Computed values

1. Ca<sub>4</sub>GeS<sub>5</sub> (space group #79): PET-MAD-S 1.6 (machine-learned potential) conventional cell volume 459.2 Å³, number of formula units Z 2